DFT results

zinc-blende aluminium phosphide (F-43m); PW91; electron effective mass: 0.33 m_e
rock-salt barium selenide, under 1.5 GPa; GGA-PBEsol; electron effective mass: 0.38 m_e
CdTe (cadmium telluride); r2SCAN meta-GGA; electron effective mass: 0.09 m_e [observed: electron mass 0.11 m_e (density-of-states)]
aluminum indium tungsten oxide Al3In3WO12 (R3); GGA-PBEsol; electron effective mass: 0.34 m_e
AlAs (aluminum arsenide), under 1 GPa; rVV10; electron effective mass: 0.32 m_e [observed: AlAs (F-43m) at ambient pressure: electron mass 0.71 m_e (low temperature)]
gallium aluminum phosphide Ga2AlP3 (P3m1); GGA-PBE; electron effective mass: 0.40 m_e
ordered Al0.25Ga0.75N (P-43m); MS2; electron effective mass: 0.20 m_e
Al2 As2 In1 P1 (I-4m2); GGA-PBEsol; electron effective mass: 0.11 m_e
ordered Ga0.5In0.5N (R-3m); r2SCAN meta-GGA; electron effective mass: 0.26 m_e
cubic perovskite cesium cadmium fluoride, +1% isotropic strain within the (001) plane; DFT-LDA; electron effective mass: 0.39 m_e
rhombohedral sodium azide; r2SCAN meta-GGA; electron effective mass: 1.49 m_e
MnThSe3 (Cmcm); r2SCAN meta-GGA; electron effective mass: 1.14 m_e
Hf1 Se4 Si1 (I41/amd); GGA-PBE; electron effective mass: 0.20 m_e
half-Heusler ScNiBi (F-43m); r²SCAN+rVV10; electron effective mass: 0.73 m_e
ordered Mg0.5Zn0.5O (R3m); GGA-PBEsol; electron effective mass: 0.24 m_e
Ca1 Ge1 O5 Zr1 (P-1); r2SCAN meta-GGA; electron effective mass: 0.58 m_e
ordered Ge0.5Si2.5P2 (Imm2); r2SCAN meta-GGA; electron effective mass: 0.33 m_e
ordered In0.5Al0.5N (R3m), +3% isotropic strain within the (0001) plane; revPBE+D3(BJ); electron effective mass: 0.13 m_e
rubidium silver bromide RbAg3Br4 (Pm-3m); r2SCAN meta-GGA; electron effective mass: 0.24 m_e
gamma-copper iodide (F-43m); r²SCAN+D4; electron effective mass: 0.19 m_e [observed: electron mass 0.33 m_e (weighted average over directions)]
ordered WS0.5Se1.5 (C2/m), atomically thin sheet, 2 layers thick; PBE+D3(BJ) (remark: doubtful); electron effective mass: 0.74 m_e
wurtzite BP (P63mc), at 8 GPa; PBE+D3(BJ); electron effective mass: 0.34 m_e [observed: BP (zincblende, F-43m) at ambient pressure: electron mass 0.67 m_e (300 K)]
As2 B3 Sb1 (Imm2); GGA-PBEsol; electron effective mass: 0.29 m_e
rock-salt SrS (Fm-3m), +3% shear strain between [001] and [110]; PBE+D3 (remark: doubtful); electron effective mass: 0.41 m_e